Calculated properties

alpha-tin selenide [Pnma] / HSE06+SOC / undoped Seebeck coefficient (a, 600 K): -539 μV/K / undoped Seebeck coefficient (a, 900 K): -556 μV/K / undoped Seebeck coefficient (b, 600 K): -140 μV/K / undoped Seebeck coefficient (b, 900 K): -40 μV/K / undoped Seebeck coefficient (c, 600 K): -239 μV/K / undoped Seebeck coefficient (c, 900 K): -231 μV/K
BaCuN [C2/c] / HSE06+SOC / undoped Seebeck coefficient (third, 300 K): -556 μV/K / undoped Seebeck coefficient (third, 600 K): -318 μV/K / undoped Seebeck coefficient (third, 900 K): -245 μV/K
Cu3NbSe3S [R3m] / r2SCAN+SOC / undoped Seebeck coefficient (900 K): 80 μV/K
Ag₃PTe₄ [Pmn2₁] / HSE06+SOC / undoped Seebeck coefficient (c, 300 K): -547 μV/K / undoped Seebeck coefficient (c, 600 K): -196 μV/K / undoped Seebeck coefficient (c, 900 K): -97 μV/K
NbCuN₂ [R3̄m] / r2SCAN+SOC (remark: The undoped crystal's own electrons and holes change the coefficient by 10 μV/K or more up to 10¹⁸ per cm³ at 600 K and up to 10¹⁹ at 900 K, and the second set's often at heavier doping and lower temperature too. Those values hang on the gap, and on giving electrons and holes the same relaxation time. r2SCAN usually makes a gap too narrow. HSE06 gives these bands a gap of 1.12 eV) / undoped Seebeck coefficient (300 K): -3 μV/K / undoped Seebeck coefficient (600 K): -10 μV/K / undoped Seebeck coefficient (900 K): -27 μV/K
Ti₂Y₂O₅Se₂ [I4/mmm] / r2SCAN+SOC (remark: The undoped crystal's own electrons and holes change the coefficient by 10 μV/K or more up to 10¹⁹ per cm³ at 600 K and up to 10²⁰ at 900 K, and the second set's often at heavier doping and lower temperature too. Those values, of which some even have their sign reversed, hang on the gap, and on giving electrons and holes the same relaxation time. r2SCAN usually makes a gap too narrow. HSE06 gives these bands a gap of 1.13 eV) / undoped Seebeck coefficient (300 K): 90 μV/K / undoped Seebeck coefficient (600 K): -35 μV/K / undoped Seebeck coefficient (900 K): -73 μV/K
Cu₂CdGeSe₄ (copper cadmium germanium selenide) [Pc] / r2SCAN+SOC (remark: The undoped crystal's own electrons and holes change the coefficient by 10 μV/K or more up to 10¹⁸ per cm³ at 300 K, up to 10¹⁹ at 600 K and up to 10²⁰ at 900 K, and the second set's often at heavier doping and lower temperature too. Those values, of which some even have their sign reversed, hang on the gap, and on giving electrons and holes the same relaxation time. r2SCAN usually makes a gap too narrow. HSE06 gives these bands a gap of 0.85 eV) / undoped Seebeck coefficient (300 K): -249 μV/K / undoped Seebeck coefficient (600 K): -147 μV/K / undoped Seebeck coefficient (900 K): -122 μV/K
stannite copper zinc silicon selenide / HSE06+SOC / undoped Seebeck coefficient (a, 900 K): -535 μV/K / undoped Seebeck coefficient (c, 900 K): -526 μV/K
MoW₃Te₈ [P6̄m2] / r2SCAN+SOC (remark: The undoped crystal's own electrons and holes change the coefficient by 10 μV/K or more up to 10¹⁸ per cm³ at 600 K and up to 10¹⁹ at 900 K, and the second set's often at heavier doping and lower temperature too. Those values hang on the gap, and on giving electrons and holes the same relaxation time. r2SCAN usually makes a gap too narrow) / undoped Seebeck coefficient (a, 600 K): 52 μV/K
Ge₂SeS [Pmc2₁] / HSE06+SOC / undoped Seebeck coefficient (b, 900 K): -466 μV/K / undoped Seebeck coefficient (c, 900 K): -535 μV/K
Al₂ScCON [R3̄m] / r2SCAN+SOC (remark: The undoped crystal's own electrons and holes change the coefficient by 10 μV/K or more up to 10¹⁹ per cm³ at 600 K and up to 10²⁰ at 900 K, and the second set's often at heavier doping and lower temperature too. Those values hang on the gap, and on giving electrons and holes the same relaxation time. r2SCAN usually makes a gap too narrow. HSE06 gives these bands a gap of 1.08 eV) / undoped Seebeck coefficient (a, 300 K): 413 μV/K / undoped Seebeck coefficient (a, 600 K): 232 μV/K / undoped Seebeck coefficient (a, 900 K): 157 μV/K / undoped Seebeck coefficient (c, 300 K): -895 μV/K / undoped Seebeck coefficient (c, 600 K): -517 μV/K / undoped Seebeck coefficient (c, 900 K): -390 μV/K
NbSiAs [P4/nmm] / r2SCAN+SOC (remark: The undoped crystal's own electrons and holes change the coefficient by 10 μV/K or more up to 10²¹ per cm³ at 300 K, up to 10²¹ at 600 K and up to 10²¹ at 900 K, and the second set's often at heavier doping and lower temperature too. Those values, of which some even have their sign reversed, hang on the overlap, and on giving electrons and holes the same relaxation time. r2SCAN can close a real gap. HSE06 gives these bands no gap) / undoped Seebeck coefficient (300 K): 4 μV/K / undoped Seebeck coefficient (600 K): -6 μV/K / undoped Seebeck coefficient (900 K): -10 μV/K